First-principles data

Task: estimate the r2SCAN result for a disordered solid solution of Zn0.375Mg0.625GeAs2 (I-42d, No. 122).
Answer: mixing enthalpy 7.2 meV atom⁻¹, regular solution parameter Ω 0.122 eV per shared site, ρ 4.56 g/cm^3 and relative volume deviation from Vegard's law 0.0 %

Q: What does HSE06 give for Ca3GeSe4 (Pmm2, No. 25)?
A: The computed bandgap is 1.5 eV.